Computed values

Cs3 H5 Mg1 (No. 140) by DFT-r2SCAN -> Fröhlich effective mass for holes 0.89 mₑ, electron Fröhlich mass 1.0 mₑ
alpha-quartz silica (No. 154) by DFT-r2SCAN -> Fröhlich effective mass for holes 6.0 mₑ, electron Fröhlich mass 0.50 mₑ
Al7 Ga1 O12 (No. 148) by DFT-r2SCAN -> Fröhlich effective mass for holes 6.6 mₑ, electron Fröhlich mass 0.44 mₑ
β-NaFeO2-type magnesium tin nitride by DFT-r2SCAN -> Fröhlich effective mass for holes 1.3 mₑ, electron Fröhlich mass 0.19 mₑ
spinel zinc gallate (No. 227) by DFT-r2SCAN -> Fröhlich effective mass for holes 2.4 mₑ, electron Fröhlich mass 0.27 mₑ